rhombohedral AlCoFe6 (space group R-3m); DFT (r2SCAN); width of the hyperbolic range of photon energy 0.00 eV; chroma C* 2; lightness L* 78; redness a* 1; yellowness b* 2; least plasma energy over polarisations 4.74 eV
hexagonal Hf5Ge3 (space group P63/mcm); DFT (r2SCAN); width of the hyperbolic range of photon energy 0.00 eV; chroma C* 5; lightness L* 77; redness a* -3; yellowness b* 4; least plasma energy over polarisations 2.60 eV